1. HfRhIrSn (F-43m): HISS unit cell volume (16 atoms) 267.5 Å³
2. tetragonal zirconia: AM05 volume of the conventional unit cell 66.87 Å³, number of atoms in the cell 6, volume per atom 11.14 Å³
3. SiO(SO3) (Pna21): r2SCAN+rVV10 cell volume V (Z = 4) 329.3 Å³, volume per atom 13.72 Å³
4. TiWAl2Co2 (P-4m2): PBE volume of the conventional unit cell (12 atoms) 161.3 Å³
5. Au2In2TeSe3 (P1): r²SCAN unit-cell volume 231.9 Å³, number of formula units Z 1, volume per atom 28.99 Å³
6. CuMgO2 (Cmmm): r2SCAN+U volume of the conventional unit cell (Z = 4) 167.0 Å³
7. Sc2NbB6 (P6/mmm): PET-OMAD-S (machine-learned potential) volume of the conventional unit cell 84.85 Å³, number of atoms in the cell 9
8. Sr5Ca3Ni2S12 (R32): PET-OMat-S (machine-learned potential) cell volume V (hexagonal axes) 1528 Å³, number of formula units Z 3